[PBEsol] monoclinic Eu4 Pt1 in P2/m, monoclinic: mass per unit volume = 7.516 g cm⁻³, mean NN distance = 2.835 Å, lattice parameter a = 6.466 Å, length of lattice vector b = 4.097 Å, lattice constant c = 6.700 Å, conventional unit-cell parameter β = 92.06 °